Calculated properties

crystal, symmetry, system, theory, bulk modulus B [GPa]
MoCo4Ga3, I4/mmm, -, PET-OMat-S (machine-learned potential), 170
Cu4Zr3Si4, #71, -, r2SCAN meta-GGA, 157
Y2SbTe, #123, -, DFT (PBEsol), 68
Pb4Pt, #125, -, r2SCAN meta-GGA, 53
Rh2Eu5, #15, -, r2SCAN meta-GGA, 35
Pd7Nb, #225, P = 3 GPa, r2SCAN meta-GGA, 218
Pd2HfCd, #225, -, DFT-LDA, 176
IrNdGe, #62, -, r2SCAN meta-GGA, 130
Ga3AgAs2Se2, #115, -, r2SCAN meta-GGA, 64
Na2S3, #43, -, PET-OMat-S (machine-learned potential), 15
MgSr2AsP, #36, -, r2SCAN+rVV10, 47
In5Sr4Ge2, #10, -, r2SCAN meta-GGA, 38